compound & space group & functional & remark & result \\
\hline
Cs2IrCl2Br4 & #139 & r²SCAN & - & total magnetic moment 1.00 μB per formula unit \\
Ta5O11Cl2 & Amm2 & r2SCAN+D4 & - & magnetic moment 0.00 μB/formula unit \\
Sn$_{7}$GeO$_{8}$(SO$_{4}$)$_{8}$ & P$\bar{1}$, no. 2 & r2SCANh & - & total spin moment 0.00 μB per formula unit \\
PtInTaO6 & P42nm & r²SCAN & - & magnetic moment 0.00 μB/formula unit \\
NiPt3 & R-3m & r²SCAN & the magnetic order is undecided & net magnetic moment 1.71 μB per formula unit \\
CsNi$_{4}$H$_{2}$Se$_{2}$ & Cmmm, no. 65 & PBE & - & magnetic moment 0.00 μB per formula unit \\
Na$_{6}$BaI$_{8}$ & Fm$\bar{3}$m, no. 225 & r2SCAN+rVV10 & - & magnetic moment 0.00 μB per formula unit \\
BaPd$_{2}$Sb$_{2}$ & I4/mmm, no. 139 & r2SCAN+rVV10 & - & magnetic moment 0.00 μB/formula unit \\
BaMg2(BO3)2 & Fddd & r²SCAN & - & magnetic moment per formula unit 0.00 μB \\
Sc$_{2}$Mn$_{3}$Fe & Cmcm, no. 63 & r²SCAN & the magnetic order is undecided & net magnetic moment 3.45 μB/formula unit \\
Co3Ni12Al & P4/mmm & r²SCAN & - & magnetic moment 13.66 μB per formula unit \\
FeSbO$_{3}$ & Pcca, no. 54 & r2SCAN+rVV10 & - & magnetic moment per formula unit 0.00 μB \\
ThTi$_{2}$Si$_{2}$C & Pmmn, no. 59 & r²SCAN & the magnetic order is undecided & magnetic moment 0.00 μB/formula unit \\
HfS & I4$_{1}$md, no. 109 & r²SCAN & - & total magnetic moment per formula unit 0.00 μB \\
CuCdF$_{4}$ & I4/mcm, no. 140 & r2SCAN+U & - & total spin moment 0.00 μB per formula unit \\
HfCrN$_{2}$ & P$\bar{3}$m1, no. 164 & PBE & another spin order may be lower & magnetic moment 2.40 μB per formula unit \\